First-principles data

compound	symmetry	theory	calculated E$_{g}$^dir − E$_{g}$ (TASK) [eV]
magnesium rubidium phosphate (RbMgPO$_{4}$)	Pna2$_{1}$	TASK	0.00
diyttrium trisulfide (Y$_{2}$S$_{3}$)	Pnma	TASK	0.00